Calculations on Ba4SrSn3O12 (Im-3m) with r²SCAN yield a states at Fermi level with spin-orbit coupling of 0.53 per eV per atom.

Calculations on Pt₄Y₂P₃ (I4̄m2, no. 119) with r²SCAN yield a states at Fermi level with spin-orbit coupling of 0.25 per eV per atom and a cohesive energy with spin-orbit coupling of 5.49 eV/atom.

With r²SCAN, we obtain for SnCaB (P6̄m2, no. 187) a states at Fermi level with spin-orbit coupling of 0.31 per eV per atom.

With r²SCAN, we obtain for AuAgCaBa (Amm2, no. 38) a states at Fermi level with spin-orbit coupling of 0.64 per eV per atom.

Calculations on Ba₂GeTeSe₅ (Cmc2₁, no. 36) with r2SCAN+rVV10 yield a states at Fermi level with spin-orbit coupling of 0.12 per eV per atom.

With r²SCAN, we obtain for NpPtKS₃ (Cmcm, no. 63) a states at Fermi level with spin-orbit coupling of 0.46 per eV per atom.

Calculations on IrCa₄Sr (Immm, no. 71) with r²SCAN yield a states at Fermi level with spin-orbit coupling of 0.78 per eV per atom.

With r²SCAN, we obtain for Hf₂GeSb₃ (P4̄m2, no. 115) a states at Fermi level with spin-orbit coupling of 0.29 per eV per atom.

Calculations on InPd₄Ba₂Sb₃ (P4̄m2, no. 115) with r²SCAN yield a states at Fermi level with spin-orbit coupling of 0.57 per eV per atom.

With r²SCAN, we obtain for AuZn2Sn4 (R-3m) a states at Fermi level with spin-orbit coupling of 0.29 per eV per atom.

Calculations on Ru₂FeTa₃ (P4/mmm, no. 123) with r²SCAN yield a states at Fermi level with spin-orbit coupling of 0.54 per eV per atom and a cohesive energy with spin-orbit coupling of 6.86 eV/atom.

With r²SCAN, we obtain for PtPdCo₂ (Cmmm, no. 65) a states at Fermi level with spin-orbit coupling of 0.76 per eV per atom.

With r2SCAN+rVV10, we obtain for HfPu₃Na₄Te₈ (R3̄m, no. 166) a states at Fermi level with spin-orbit coupling of 0.90 per eV per atom.

With r²SCAN, we obtain for Y4AuGaO (Cmcm) a states at Fermi level with spin-orbit coupling of 0.13 per eV per atom.

Calculations on BiAuNb (I4/mmm, no. 139) with r²SCAN yield a states at Fermi level with spin-orbit coupling of 0.56 per eV per atom.

With r²SCAN, we obtain for MoWVNb (F4̄3m, no. 216) a states at Fermi level with spin-orbit coupling of 0.76 per eV per atom.

Calculations on Th₆As₂P₃S (C2/m, no. 12) with r2SCAN+rVV10 yield a states at Fermi level with spin-orbit coupling of 0.53 per eV per atom.

Calculations on AlIrCoHf (F4̄3m, no. 216) with r²SCAN yield a states at Fermi level with spin-orbit coupling of 0.26 per eV per atom and a cohesive energy with spin-orbit coupling of 6.02 eV/atom.

Calculations on BaSrCa2Au (P4/mmm) with r²SCAN yield a states at Fermi level with spin-orbit coupling of 0.72 per eV per atom.

Calculations on Mn₃LuRa₄O₁₂ (R3̄m, no. 166) with r2SCAN+U yield a states at Fermi level with spin-orbit coupling of 0.46 per eV per atom.

Calculations on ZrMnTlS₃ (Cmcm, no. 63) with r²SCAN yield a states at Fermi level with spin-orbit coupling of 0.26 per eV per atom.

Calculations on In₂Au₅Ba (Pnma, no. 62) with r²SCAN yield a states at Fermi level with spin-orbit coupling of 0.35 per eV per atom.

With r²SCAN, we obtain for Sn₂AgPdSr (I4̄m2, no. 119) a states at Fermi level with spin-orbit coupling of 0.44 per eV per atom.

With r²SCAN, we obtain for Au₅Pd (Cmmm, no. 65) a states at Fermi level with spin-orbit coupling of 0.30 per eV per atom.

Calculations on V₂Sn₂TiS₆ (C2/m, no. 12) with r²SCAN yield a states at Fermi level with spin-orbit coupling of 0.26 per eV per atom.

Calculations on Y3Au4Sn2Si2 (Immm) with r²SCAN yield a states at Fermi level with spin-orbit coupling of 0.27 per eV per atom.

Calculations on Pt₅Pd₇ (C2/m, no. 12) with r²SCAN yield a states at Fermi level with spin-orbit coupling of 1.32 per eV per atom.

With r²SCAN, we obtain for Cr6US8 (R-3) a states at Fermi level with spin-orbit coupling of 0.26 per eV per atom.

With r²SCAN, we obtain for Pt₃Pd₄Ti (Immm, no. 71) a states at Fermi level with spin-orbit coupling of 0.75 per eV per atom.

With r²SCAN, we obtain for AcC₂ (I4/mmm, no. 139) a states at Fermi level with spin-orbit coupling of 0.32 per eV per atom.

Calculations on ZrCaSb (P4/nmm, no. 129) with r2SCAN+rVV10 yield a states at Fermi level with spin-orbit coupling of 0.27 per eV per atom.

Calculations on Y8PTe3Se3 (R-3m) with r2SCAN+rVV10 yield a states at Fermi level with spin-orbit coupling of 0.34 per eV per atom.